At the DFT (r2SCAN) level, I₂O₅ (space group C2) shows a density of 5.20 g/cc and an atomization energy per atom of 2.57 eV/atom. As measured, I2O5 (P21/c) has a density of 5.08 g/cm³.
According to r2SCAN+rVV10, PI3 (space group R3) has a density of 4.32 g/cc, a signed distance to the hull of all other phases (positive above) of 9 meV/atom and an atomization energy per atom of 2.03 eV/atom. In the lab, PI3 (hexagonal, P63) shows a density of 4.18 g/cm³ (X-ray density).